Task: estimate the r²SCAN+D4 result for TiTaSb$_3$S$_4$ (P1, #1).
Answer: unit cell volume (Z = 4) 870.1 Å³ and volume per atom 24.17 Å³

Task: estimate the SevenNet-l3i5 (machine-learned potential) result for Ag$_2$NaInBr$_4$ (P2/m, #10) (remark: doubtful: it relaxed to a cell whose proportions differ from the given one's by over 8%).
Answer: volume of the unit cell 235.6 Å³ and number of formula units Z 1

Q: What does PET-OMat-S+D3(BJ) (machine-learned potential) give for GaAl$_6$PAs$_6$ (Imm2, #44)?
A: The volume of the unit cell is 627.5 Å³, the number of atoms in the cell is 28 and the volume per atom is 22.41 Å³.

Task: estimate the r²SCAN result for Ta$_4$Rh$_2$C (Fd$\bar{3}$m, #227).
Answer: conventional cell volume 1680 Å³ and number of formula units Z 16

Task: estimate the PET-OMAD-S (machine-learned potential) result for β-La.
Answer: unit cell volume 135.0 Å³, number of atoms in the cell 4 and volume per atom 33.76 Å³

Q: What does HISS give for CrCoPt$_2$ (P4/mmm, #123) (remark: doubtful: the cell isn't fully relaxed)?
A: The unit cell volume (Z = 1) is 57.56 Å³.

Q: What does r²SCAN+rVV10 give for 1T'-WTe$_2$ (P2$_1$/m, #11)?
A: The conventional cell volume (Z = 4) is 316.1 Å³ and the volume per atom is 26.34 Å³.

Q: What does r²SCAN give for CoPtPd$_5$ (R3m, #160)?
A: The unit-cell volume (hexagonal axes) is 304.5 Å³, the number of formula units Z is 3 and the volume per atom is 14.50 Å³.

Q: What does r²SCAN give for Ca$_2$MgSe$_3$ (P$\bar{3}$m1, #164)?
A: The unit cell volume is 145.2 Å³ and the number of atoms in the cell is 6.

Q: What does r²SCAN give for Mg$_3$SbN (P6$_3$/mmc, #194)?
A: The unit cell volume (Z = 4) is 341.2 Å³.

Task: estimate the GGA-PBEsol result for W (Im$\bar{3}$m, #229).
Answer: unit cell volume (2 atoms) 31.32 Å³

Task: estimate the WC result for monoclinic Hg1 Pb2 Sn1 Te4 (P2/m).
Answer: volume of the conventional unit cell 253.3 Å³ and number of atoms in the cell 8